According to WC, PtPd3Fe4 (space group I4/mmm) (no spin) (remark: doubtful: it includes the strain energy of another functional's geometry) has a ΔE relative to the FM-initialized calculation of 778.7 meV per Fe atom.